[r²SCAN with HSE06's shift] amorphous Si62Al32Sr6 oxide (remark: a learned potential made the glass): calculated optical band gap E_g from the Tauc plot = 6.569 eV, RI at 633 nm = 1.518
[r²SCAN with HSE06's shift] glassy Ga0.2Ge0.18S0.62 (remark: a learned potential made the glass; this method failed a lab check: Tauc gap, between like materials): calculated optical band gap E_g from the Tauc plot = 2.49 eV
[r²SCAN with HSE06's shift] glassy As0.05Se0.55S0.4 (remark: a learned potential made the glass; this method failed a lab check: Tauc gap, between like materials): calculated optical band gap E_g from the Tauc plot = 1.67 eV
[r²SCAN with HSE06's shift] glassy hafnium aluminum oxynitride (Al/(Hf+Al) = 0.43, N/(N+O) = 0.23) (remark: a learned potential made the glass): calculated optical band gap E_g from the Tauc plot = 4.021 eV, RI at 633 nm = 2.085
[r²SCAN with HSE06's shift] amorphous SnGaHfOx (Sn:Ga:Hf = 67:17:16) (remark: a learned potential made the glass): calculated optical band gap E_g from the Tauc plot = 2.717 eV, RI at 633 nm = 2.053
[r²SCAN with HSE06's shift] amorphous B52Mg20Ca14Zr14 oxide (remark: a learned potential made the glass): calculated optical band gap E_g from the Tauc plot = 5.737 eV, RI at 633 nm = 1.714
[r²SCAN with HSE06's shift] glassy Sb0.47S0.53 (remark: a learned potential made the glass; this method failed a lab check: Tauc gap, between like materials): calculated optical band gap E_g from the Tauc plot = 1.288 eV
[r²SCAN with HSE06's shift] glassy Ge0.38As0.21Se0.41 (remark: a learned potential made the glass; this method failed a lab check: Tauc gap, between like materials): calculated optical band gap E_g from the Tauc plot = 0.906 eV